1. chalcopyrite ZnGeAs$_2$, Li$_{\mathrm{Zn}}$ defect, under the most favorable growth conditions for the defect: r²SCAN with HSE06 band edges charge-state 0 formation energy (E$_F$ at the VB maximum) 0.74 eV, charge-state -1 formation energy (E$_F$ at the VB maximum) 0.75 eV